According to r²SCAN, the (111) surface plane of BaSr₂Al₂N₄ in Pnna, #52 has a surface energy σ of 1.00 J/m^2.
At the r²SCAN level, V₂WGe₆ in C222, #21 shows a net magnetization of 0.00 Bohr magnetons per atom.
At the AM05 level, InGa₄P₂Sb₃ in R3m, #160 shows a density of states within about 0.2 eV of the Fermi energy of 0.033 states/eV per atom.
According to HSE, CsKAl₂Te₄ in C2, #5 has a V/N of 40.7 Å³/atom.